Simulation summary

At the HSE06 level, a lithium-on-chromium substitution in L12-ordered CrPt₃ (1/8 substitution) shows a near-Fermi-level density of states (DOS, window half-width ≈ 0.4 eV) of 0.752 states/eV per atom, a spin polarisation in the vicinity of the Fermi level of 25.67 %, a total spin magnetic moment of the cell of 22.8 Bohr magnetons and a largest local magnetic moment (spin contribution) of 3.401 Bohr magnetons.
At the r²SCAN level, La₃CoZn (C2/m, monoclinic) shows a lanthanum 5d density of states at the Fermi energy per eV per lanthanum atom of 0.71, a lanthanum 4f density of states at the Fermi energy per eV per lanthanum atom of 0.089, a cobalt 3d density of states at the Fermi energy per eV per cobalt atom of 0.36 and a zinc 3d density of states at the Fermi energy per eV per zinc atom of 0.010.
At the HSE06 level, LiIn(SeO4)2 (C2/m) shows a calculated VBM–CBM gap of 4.42 eV.
At the r²SCAN+rVV10 level, (XeF₂)(N₂O₄) (P-1, triclinic) shows an incompressibility of 14 GPa.
According to r²SCAN+U, SrCoO3 (C2/c) has an effective electron mass at 14° to the c direction of 9.8 m₀, an effective mass of electrons along the crystallographic b axis of 26 m₀ and a CB effective mass me* at 14° from the a* direction of 29 m₀.
According to PBEsol, Au₄In₄BiSb (P-3m1, trigonal) ((2+2) SL) has a V/N of 23.9 Å^3/atom.
At the PBEsol level, Mg₆InSn (P-6m2, hexagonal) shows a lowest optical phonon frequency at Γ (imaginary shown as negative) of 77.04 cm^-1, a phonon-limited basal-plane resistivity at room temperature of 13.92 μΩ-cm, a phonon-induced electrical resistivity in the c direction at room temperature of 13.62 μΩ-cm, an EPC constant λ of 0.461 and an average distance an electron travels between collisions at room temperature of 9.709 nm.
According to r²SCAN + SOC, electrons in GaGeAsSe (P3m1, trigonal) (remark: The undoped crystal's own electrons and holes change the coefficient by 10 μV/K or more up to 10¹⁸ per cm³ at 900 K, and the second set's often at heavier doping and lower temperature too. Those values hang on the gap, and on giving electrons and holes the same relaxation time. r2SCAN usually makes a gap too narrow. HSE06 gives these bands a gap of 1.10 eV) has a largest ratio of power factor to scattering time at room temperature of 20 ×10¹⁰ W/(m K² s), a largest ratio of power factor to scattering time at 600 K of 58 ×10¹⁰ W/(m K² s) and a largest ratio of power factor to scattering time at 900 K of 98 ×10¹⁰ W/(m K² s).
At the vdW-DF3-opt2 level, As2O5 (P212121) shows a formation energy of -1.19 eV atom⁻¹. Experiment gives As2O5 (P212121) a formation enthalpy of -217.9 kcal/mol (291 K).
According to r²SCAN, PtGaO₄ (I4₁md, tetragonal) has a formation energy of -1.15 eV atom⁻¹.
At the HSE06 level, a (100)-oriented surface of Cd₂HgS₂Te (I-4m2, tetragonal) (film 6.5 angstroms in thickness) shows a surface energy of 0.28 J m-2.
According to r²SCAN, Sc₂Au (P-62m, hexagonal) has an energy width ΔE of the hyperbolic window of 0.00 eV and an average interband ε₂ between 800 and 2500 nm of 34.
At the r²SCAN + SOC level, Co2IrGa3 (P4/mmm) shows a Co orbital moment for magnetization along the c axis of 0.026 Bohr magnetons.
According to r²SCAN, Ta₄Sn (C2/m, monoclinic) has an average interband ε₂ between 800 and 2500 nm of 46.
At the r²SCAN shifted to the HSE06 gap level, CeCdPN (R-3m, rhombohedral) shows a refractive index extrapolated to infinite wavelength of 3.56, an ion-clamped dielectric constant of 12.7, a refractive index n (λ = 589 nm) of 4.74, a Δn (long-wavelength limit) of 0.298, a birefringence Δn at 589 nm of 0.629 and a direct absorption onset at α = 1 μm⁻¹ of 1.44 eV.
At the HSE06 level, CaMnF₆ (P312, trigonal) shows a largest local magnetic moment (spin contribution) of 2.877 Bohr magnetons.
According to r²SCAN, Sr₆GaSi₂ (Immm, orthorhombic) (remark: metallic, and in good metals electrons carry most of the heat) has a B/G ratio of 1.39, a longitudinal sound velocity of 3.81 km s⁻¹, a transverse wave speed cT of 2.31 km s⁻¹, a Debye sound velocity vD of 2.55 km s⁻¹, a Debye temp. of 231 K and a glass limit of κ_lat of 0.43 W m-1 K-1.
At the r²SCAN+rVV10 level, Tl₃Nd₃NpS₈ (R-3m, rhombohedral) shows a V/N of 29.1 Å^3/atom.
At the AM05 level, Zn₂LaPtGa (I4mm, tetragonal) shows a near-Fermi-level density of states (DOS, window half-width ≈ 0.2 eV) of 0.621 states/eV per atom.
At the r²SCAN level, Ba₆Mn₅O₁₆ (Cmce, orthorhombic) shows a mean-field transition temperature TMF of 352 K.
According to r²SCAN, a (100)-oriented surface of MgP₄ (P2₁/c, monoclinic) (top layer a half layer of Mg, then P) has a surface energy of 0.72 J m-2.
At the PBEsol level, Au₂ZnSiSe₄ (Pmn2₁, orthorhombic) (remark: doubtful) shows a directionally averaged hole effective mass (harmonic mean) of 0.600 m₀.
According to r²SCAN, the (101) surface of Ca5Au3 (I4/mcm) (ending in half a plane of Ca over Ca and Au) has a directionally averaged tensile surface stress of 0.7 N/m.
At the r²SCAN+rVV10 level, Y₄PtTe₂Se (P2/m, monoclinic) shows an elastic modulus c44 of 47.7 GPa, an elastic modulus c55 of 43.1 GPa, an elastic modulus c66 of 36.6 GPa, an elastic modulus c15 of -12.9 GPa, an elastic modulus c25 of 19.7 GPa and an elastic modulus c35 of -1.1 GPa.
At the r²SCAN level, 24R-SiC (R3m) (remark: signs depend on the cell's orientation) shows a r13 of 0.28 pm/V, a r51 of 0.27 pm/V and a r22 of 0.10 pm/V.
According to HSE06, WCu₂Ag (P4/mmm, tetragonal) (using the WPd₂Ag cell parameters) has a near-Fermi-level density of states (DOS, window half-width ≈ 0.2 eV) of 0.358 states/eV per atom and a ⟨vF⟩ of 5.822 10⁵ m/s.
According to r²SCAN shifted to the HSE06 gap, YO₂ (P-1, triclinic) has a calculated absorption onset relative to the band gap of 0.21 eV, a direct absorption onset at α = 10 μm⁻¹ of 2.70 eV, an α at 589 nm (direct transitions only) of 0.00 per μm and a theoretical maximum power conversion efficiency of a 0.5 μm thick solar cell from direct absorption of 8.9 %.
According to r²SCAN, UNi₃ (P-4m2, tetragonal) has a calculated density of 12.52 g/cm3, an E_compound − E_competing phases of 38 meV/atom, a cohesive energy of 5.07 eV atom⁻¹ and a DOS(EF) of 1.01 per eV per atom.
According to r²SCAN, Hf₂MnRu (P4/mmm, tetragonal) has a modulus of the Mn atomic spin moment with SO coupling of 2.83 Bohr magnetons.
At the r²SCAN level, La₃Cu₂Zn₂Si₄ (Immm, orthorhombic) shows a Zn 3d electron count per atom (filled states) of 9.9, a zinc 3d band centre (filled states only, Fermi level at zero) of -7.60 eV, a Si 3p electron count per atom (filled states) of 3.3 and a silicon 3p band centre (filled states only, Fermi level at zero) of -2.79 eV.
According to r²SCAN+rVV10 with HSE06 band edges, interstitial H in LaPdBi (F-43m) (in the growth that favours it most) (remark: further charges may be stable) has a formation energy with the Fermi level at midgap of 1.22 eV.
At the r²SCAN level, LiV₂O₄ spinel shows a largest atom-resolved magnetic moment of 1.17 Bohr magnetons, a magnetization of 0.51 T, an absolute value of the spin polarization at EF of 99 % and a magnetic energy difference ΔE = E_other − EFM (lowest-energy other order) of 8 meV per magnetic atom.